With r²SCAN, we obtain for NbRu5C4 (P4/mmm) a volume of the conventional unit cell of 109.5 Å³ and a number of formula units Z of 1.
Calculations on olivine ZnTm2S4 with r²SCAN yield a volume of the unit cell of 644.8 Å³ and a number of atoms in the cell of 28.
With r²SCAN+rVV10, we obtain for HNiS2 (Pmn21, No. 31) a cell volume (Z = 2) of 114.7 Å³.
With GGA-PBEsol, we obtain for rhombohedral bismuth (R-3m, No. 166) a cell volume (hexagonal axes) of 206.3 Å³, a number of atoms in the cell of 6 and a volume per atom of 34.38 Å³.
With rigid-ion Morse (force field), we obtain for Ruddlesden-Popper strontium orthotitanate (I4/mmm, No. 139) a unit cell volume (14 atoms) of 193.8 Å³ and a volume per atom of 13.84 Å³.
With PET-OMat-S (machine-learned potential), we obtain for CuCa2 (Pnma, No. 62) a unit cell volume (12 atoms) of 361.4 Å³.
Calculations on Hg4SSe2Te (Pmm2, No. 25) with GGA-PBEsol yield a unit cell volume of 233.6 Å³, a number of formula units Z of 1 and a volume per atom of 29.20 Å³.
Calculations on Cu3O4 (P4/m, No. 83) with r²SCAN+U yield a unit-cell volume (Z = 1) of 87.22 Å³ and a volume per atom of 12.46 Å³.
With r²SCAN, we obtain for CdZn2Se3 (Cc) a cell volume (24 atoms) of 590.3 Å³.
With GGA-PBEsol, we obtain for CdCu2GeTe4 (Ama2, No. 40) a unit-cell volume of 907.4 Å³ and a number of formula units Z of 4.
With GGA-PBEsol, we obtain for BiAlO3 (R-3, No. 148) a conventional cell volume (hexagonal axes) of 432.8 Å³ and a number of atoms in the cell of 30.
Calculations on SrBaNa2Sb2 (P-4m2, No. 115) with r²SCAN+D3(BJ) yield a unit cell volume of 230.5 Å³ and a number of formula units Z of 1.
Calculations on Lu3CuSb2Te2 (P-4m2, No. 115) with GGA-PBEsol yield a cell volume V (8 atoms) of 276.7 Å³.
Calculations on Li2Au (R3m) with rev-vdW-DF2 yield a cell volume V (hexagonal axes, Z = 3) of 152.5 Å³.
With r²SCAN, we obtain for Rh2ZrSi2 (I4/mmm, No. 139) a cell volume of 152.2 Å³ and a number of atoms in the cell of 10.
With PET-MAD-S 1.6 (machine-learned potential), we obtain for Al7P6As (R3m, No. 160) a volume of the conventional unit cell (hexagonal axes) of 875.5 Å³ and a number of atoms in the cell of 42.